Calculated properties

At the r2SCAN meta-GGA level, ZnPb4SeTe4 in R3m shows a unit cell volume (hexagonal axes) of 978.2 Å³ and a number of formula units Z of 3.
According to SevenNet-0 (machine-learned potential), Ge3SiO8 in C2 has a unit cell volume of 373.5 Å³ and a number of formula units Z of 2.
At the r2SCAN meta-GGA level, AlIr2Mg2 in P4/mbm shows a unit cell volume of 167.3 Å³ and a number of formula units Z of 2.
According to r2SCAN meta-GGA, Cd3ZnS4 in R3m has a unit cell volume (hexagonal axes) of 573.1 Å³ and a number of atoms in the cell of 24.
According to PW91, Sr2AlTaO6 in P4/mmm has a unit cell volume of 124.1 Å³ and a number of formula units Z of 1.
At the r²SCAN+U level, Sr2CuTiO5 in P4mm shows a unit cell volume (9 atoms) of 119.1 Å³ and a volume per atom of 13.23 Å³.
At the r2SCAN meta-GGA level, Mo4LaNa3O12 in Im-3 shows a unit cell volume of 468.0 Å³, a number of atoms in the cell of 40 and a volume per atom of 11.70 Å³.
At the r2SCAN meta-GGA level, MnFe7Co3Al in Pmm2 shows a unit cell volume (Z = 2) of 283.7 Å³.
According to HISS, Au4Pt in I4/m has a unit cell volume of 169.4 Å³ and a number of formula units Z of 2.
At the optB88-vdW level, BiSbSeTe2 in C2 shows a unit cell volume (20 atoms) of 672.7 Å³.
According to PBEsol+D3(BJ), Sn2AgMgSr in I-4m2 has a unit cell volume of 245.5 Å³ and a number of atoms in the cell of 10.
At the DFT (PBEsol) level, PdHf2 in I4/mmm shows a unit cell volume (6 atoms) of 112.3 Å³.
According to DFT (PBEsol), Ba2TeO in P4/mmm has a unit cell volume (4 atoms) of 134.0 Å³.
At the BLYP level, high-cristobalite AlPO4 shows a unit cell volume (Z = 4) of 433.8 Å³ and a volume per atom of 18.07 Å³.
According to optB86b-vdW, Mn2BaP2 in I4/mmm has a unit cell volume of 181.3 Å³ and a number of atoms in the cell of 10.
At the PET-MAD-S 1.6 (machine-learned potential) level, PtSe in Fm-3m shows a unit cell volume (Z = 4) of 146.5 Å³ and a volume per atom of 18.32 Å³.
According to r2SCAN meta-GGA, Mn2GeSe4 in Pnma has a unit cell volume of 657.2 Å³, a number of atoms in the cell of 28 and a volume per atom of 23.47 Å³.
According to PET-OMat-S (machine-learned potential), CdTe has a unit cell volume (Z = 4) of 291.1 Å³ and a volume per atom of 36.39 Å³.
At the PET-OMAD-S (machine-learned potential) level, Y2Cu2GeSn in P3m1 shows a unit cell volume of 117.0 Å³ and a number of atoms in the cell of 6.
According to r2SCAN meta-GGA, Ti2Cu3P4 in Pm has a unit cell volume of 136.7 Å³ and a number of formula units Z of 1.
At the r2SCAN meta-GGA level, CuMgLa in P-62m shows a unit cell volume (9 atoms) of 215.0 Å³ and a volume per atom of 23.89 Å³.
According to r²SCAN+SOC, Ga3Ag2Ba in P6/mmm has a unit cell volume of 128.6 Å³ and a number of formula units Z of 1.
At the DFT (PBE) level, Ba2TiMoO6 in P4/mmm shows a unit cell volume (Z = 1) of 131.9 Å³.
At the DFT (PBEsol) level, Ru3Rh in P-6m2 shows a unit cell volume (4 atoms) of 53.46 Å³.
At the PET-OMAD-S (machine-learned potential) level, B20 NiSi in P213 shows a unit cell volume of 89.33 Å³ and a number of atoms in the cell of 8.
According to MACE-MPA-0 (machine-learned potential), Zr2HfS3 in R32 has a unit cell volume (hexagonal axes) of 315.0 Å³, a number of formula units Z of 3 and a volume per atom of 17.50 Å³.
According to r²SCAN+rVV10, AlScGa2O6 in P1 has a unit cell volume (20 atoms) of 213.8 Å³.
According to r2SCAN meta-GGA, ZrNb3 in P4/nmm has a unit cell volume of 154.4 Å³ and a number of atoms in the cell of 8.
According to r²SCAN+U, CoF2 in P42/mnm has a unit cell volume (6 atoms) of 70.14 Å³ and a volume per atom of 11.69 Å³.
According to HISS, Ge3C in P63mc has a unit cell volume of 133.5 Å³, a number of formula units Z of 2 and a volume per atom of 16.69 Å³.
According to r²SCAN+rVV10, PtSb2S4 in P21/c has a unit cell volume of 327.7 Å³, a number of atoms in the cell of 14 and a volume per atom of 23.41 Å³.
According to DFT (PBEsol), MoVC2 in R-3m has a unit cell volume (hexagonal axes, Z = 3) of 113.6 Å³.